HSE06 + spin-orbit coupling run on AlP0.1875Sb0.8125/AlAs0.25Sb0.75 heterojunction on a (001) InAs substrate finished: conduction band offset E_c(AlAs0.25Sb0.75) − E_c(AlP0.1875Sb0.8125) = 0.066 eV, valence band offset E_v(AlP0.1875Sb0.8125) − E_v(AlAs0.25Sb0.75) = 0.006 eV, computed E_g(AlP0.1875Sb0.8125) = 1.340 eV, computed E_g(AlAs0.25Sb0.75) = 1.412 eV
r2SCAN run on WB6 (P-1) finished: net magnetic moment μ = 0.00 μB per atom